HgAg2SiTeSe3 [Cm], p-type carriers by r2SCAN with spin–orbit coupling (remark: The undoped crystal's own electrons and holes change the coefficient by 10 μV/K or more up to 10¹⁹ per cm³ at 600 K and up to 10²⁰ at 900 K, and the second set's often at heavier doping and lower temperature too. Those values, of which some even have their sign reversed, hang on the gap, and on giving electrons and holes the same relaxation time. r2SCAN usually makes a gap too narrow. HSE06 gives these bands a gap of 0.81 eV) => maximum PF/τ at 300 K 16 ×10¹⁰ W/(m K² s), maximum PF/τ at 600 K 31 ×10¹⁰ W/(m K² s), maximum PF/τ at 900 K 42 ×10¹⁰ W/(m K² s)
Ca2Ge7O16 [P-4b2], electrons as charge carriers by HSE06 with spin–orbit coupling => maximum PF/τ at 300 K 2.6 ×10¹⁰ W/(m K² s), maximum PF/τ at 600 K 7.2 ×10¹⁰ W/(m K² s), maximum PF/τ at 900 K 13 ×10¹⁰ W/(m K² s)